Calculated properties

w-aluminium nitride, pair made of a zirconium dopant on an aluminum site and a boron dopant on an aluminum site by HSE06 (remark: some electrons of B_Al–Zr_Al(-2) may be the host's own) -> (-1/-2) level relative to the valence band maximum 5.51 eV, (-1/-2) level's depth below the conduction band minimum 0.09 eV
tetragonal Zn3BeTe4 (I-42m), zinc antisite on the tellurium site by DD-RSH-CAM -> (+2/+1) level relative to the valence band maximum 0.95 eV, (+2/+1) level's depth below the conduction band minimum 2.20 eV, (+1/0) level relative to the valence band maximum 1.25 eV, (+1/0) level's depth below the conduction band minimum 1.90 eV, (0/-1) level relative to the valence band maximum 1.81 eV, (0/-1) level's depth below the conduction band minimum 1.34 eV
cubic lutetium stannate (Lu2Sn2O7) (Fd-3m), chlorine dopant on an oxygen site, 8a site at (0.12, 0.12, 0.12) by HSE06 -> (+1/-1) level relative to the valence band maximum 4.25 eV, (+1/-1) level's depth below the conduction band minimum 0.17 eV
HfGe2O6 (C2/c), interstitial H by DD-RSH-CAM -> (+1/-1) level relative to the valence band maximum 6.18 eV, (+1/-1) level's depth below the conduction band minimum 1.96 eV
Zn2Si2AsP3 (C2), interstitial H by r2SCAN with HSE06 band edges -> (+1/-1) level relative to the valence band maximum 1.15 eV, (+1/-1) level's depth below the conduction band minimum 0.75 eV
orthorhombic GaAl4P5 (Imm2), vacant gallium site by HSE06 -> (+3/+1) level relative to the valence band maximum 0.79 eV, (+3/+1) level's depth below the conduction band minimum 1.49 eV, (+1/-1) level relative to the valence band maximum 1.25 eV, (+1/-1) level's depth below the conduction band minimum 1.02 eV, (-1/-2) level relative to the valence band maximum 1.27 eV, (-1/-2) level's depth below the conduction band minimum 1.01 eV
amorphous O66.67Ti33.33, interstitial zinc atom, average over sites by r²SCAN (remark: the same calculation in HSE06 failed its lab check; a learned potential made the glass) -> (+2/+1) level relative to the valence band maximum 2.73 eV, (+1/0) level relative to the valence band maximum 2.96 eV
Ag2Zn3F8 (C2/m), O on F's site, site 4i at 0.1 0 0.67 by HSE06 (remark: further charges may be stable) -> (0/-1) level relative to the valence band maximum 1.38 eV, (0/-1) level's depth below the conduction band minimum 2.21 eV
C12H16CaK2N12O16 (C2/m), N vacancy, site 4g at 0 0.15 0 by r2SCAN+rVV10 with HSE06 band edges (remark: further charges may be stable) -> (+1/0) level relative to the valence band maximum 3.05 eV, (+1/0) level's depth below the conduction band minimum 3.15 eV, (0/-1) level relative to the valence band maximum 4.97 eV, (0/-1) level's depth below the conduction band minimum 1.23 eV
tetragonal zinc aluminum telluride (ZnAl2Te4) (I-4), tellurium interstitial by r2SCAN+rVV10 with HSE06 band edges -> (+2/+1) level relative to the valence band maximum 0.58 eV, (+2/+1) level's depth below the conduction band minimum 1.86 eV, (+1/0) level relative to the valence band maximum 0.66 eV, (+1/0) level's depth below the conduction band minimum 1.79 eV, (0/-1) level relative to the valence band maximum 2.14 eV, (0/-1) level's depth below the conduction band minimum 0.30 eV
zircon-type ScPO4 (I41/amd), Cl on O's site by HSE06 -> (+1/-1) level relative to the valence band maximum 4.47 eV, (+1/-1) level's depth below the conduction band minimum 2.23 eV
rhombohedral LuBi(BO3)2 (R-3), nitrogen dopant on an oxygen site by DD-RSH-CAM -> (0/-1) level relative to the valence band maximum 2.57 eV, (0/-1) level's depth below the conduction band minimum 3.92 eV
BiCuPdSe3 (P212121), Cu on Pd's site by r2SCAN with HSE06 band edges (remark: further charges may be stable) -> (0/-1) level relative to the valence band maximum 0.90 eV, (0/-1) level's depth below the conduction band minimum 0.10 eV
benitoite-type KMgP3O9, magnesium antisite on the potassium site by HSE06 -> (+1/0) level relative to the valence band maximum 5.65 eV, (+1/0) level's depth below the conduction band minimum 1.36 eV, (0/-1) level relative to the valence band maximum 6.15 eV, (0/-1) level's depth below the conduction band minimum 0.87 eV
antifluorite disodium selenide, nitrogen dopant on a selenium site by HSE06 -> (+2/+1) level relative to the valence band maximum 0.47 eV, (+2/+1) level's depth below the conduction band minimum 2.58 eV, (+1/0) level relative to the valence band maximum 1.09 eV, (+1/0) level's depth below the conduction band minimum 1.95 eV, (0/-1) level relative to the valence band maximum 2.46 eV, (0/-1) level's depth below the conduction band minimum 0.59 eV
orthorhombic disilicon dinitride oxide (Si2ON2) (Cmc21), nitrogen antisite on the oxygen site by r2SCAN with HSE06 band edges -> (0/-1) level relative to the valence band maximum 2.21 eV, (0/-1) level's depth below the conduction band minimum 4.39 eV